Simulation summary

| formula | space group | case | method | result |
|---|---|---|---|---|
| LuNb2Al4 | I4/mmm | - | r²SCAN | cell length a 6.826 Å; c-axis lattice parameter 5.451 Å; ρ 6.128 g/cc; avg. NN distance r_NN 2.719 Å; minimum first-shell distance around Lu 2.947 Å; longest Lu bond length in the first coordination shell 3.675 Å |
| BaGe6N8 | Imm2 | holes | r²SCAN + spin-orbit coupling | Seebeck coefficient at 600 K and a carrier concentration of 1e+18 cm⁻³ 759 μV/K; Seebeck coefficient at 600 K and a carrier concentration of 1e+19 cm⁻³ 560 μV/K; Seebeck coefficient at 600 K and a carrier concentration of 1e+20 cm⁻³ 363 μV/K; Seebeck coefficient at 600 K and a carrier concentration of 1e+21 cm⁻³ 169 μV/K |